r2SCAN+rVV10 gives Mn₂Te₄Ti in C2/m, no. 12 a unit-cell volume (14 atoms) of 357.4 Å³.